Within PET-MAD-S 1.6 (machine-learned potential), Ga2SbF (R-3m) is found to have a unit cell volume (hexagonal axes, 12 atoms) of 220.0 Å³.
Rh2CdSn (Fm-3m) was studied in r²SCAN, where its unit cell volume equals 261.0 Å³, its number of formula units Z equals 4 and its volume per atom equals 16.31 Å³.
Within r²SCAN+SOC, ThPb3 (Pm-3m) is found to have a unit cell volume (4 atoms) of 116.8 Å³.
AlTa3O6 (P6322) was studied in r²SCAN, where its unit cell volume (Z = 2) equals 218.4 Å³.